Simulation summary

Compound; Space group; Theory; Result
L12 Pt3Zn; -; r²SCAN; "elongation of the equilibrium morphology 1; flatness of the equilibrium crystal shape 1; Wulff area fraction of the main facet family 58 %; surface energy weighted by Wulff facet area fractions 1.652 J m-2; formation energy of a 5 nm nanoparticle -0.168 eV atom⁻¹; sphericity Ψ of the equilibrium particle shape 0.94"
Dy2UC3; C2/m; r²SCAN; "elongation of the equilibrium morphology 1; flatness of the equilibrium crystal shape 1.01; Wulff area fraction of the main facet family 67 %; surface energy weighted by Wulff facet area fractions 1.12 J m-2; formation energy of a 5 nm nanoparticle -0.304 eV atom⁻¹; sphericity Ψ of the equilibrium particle shape 0.81"
NdIrIn2; Cmcm; r2SCAN+rVV10; "elongation of the equilibrium morphology 1.01; flatness of the equilibrium crystal shape 1.109; Wulff area fraction of the main facet family 33 %; surface energy weighted by Wulff facet area fractions 1.27 J m-2; formation energy of a 5 nm nanoparticle -0.434 eV atom⁻¹; sphericity Ψ of the equilibrium particle shape 0.95"
Y3SbTe2; Immm; r2SCAN+rVV10; "elongation of the equilibrium morphology 1; flatness of the equilibrium crystal shape 1.021; surface energy weighted by Wulff facet area fractions 0.64 J m-2; formation energy of a 5 nm nanoparticle -1.369 eV atom⁻¹; sphericity Ψ of the equilibrium particle shape 0.82"
Mn2Ir; Cmcm; r²SCAN; "elongation of the equilibrium morphology 1.01; flatness of the equilibrium crystal shape 1.05; Wulff area fraction of the main facet family 37 %; surface energy weighted by Wulff facet area fractions 2.12 J m-2; formation energy of a 5 nm nanoparticle -0.178 eV atom⁻¹; sphericity Ψ of the equilibrium particle shape 0.95"